When ZrTi3Ag4In4 (P-43m) is calculated with SG4, the volume of the unit cell (12 atoms) is 249.8 Å³ and the volume per atom is 20.81 Å³. We ran DFT (r2SCAN) on inverse spinel Mg2TiO4 (Imma) and found that its volume of the unit cell is 299.6 Å³ and its number of formula units Z is 4. We ran r2SCAN+U+rVV10 on KCo2CrCl8 (R-3) and found that its volume of the unit cell (hexagonal axes) is 847.4 Å³, its number of formula units Z is 3 and its volume per atom is 23.54 Å³. We ran OFR2 on CsKV2N4 (I-4m2) and found that its volume of the unit cell is 281.0 Å³, its number of formula units Z is 2 and its volume per atom is 17.56 Å³.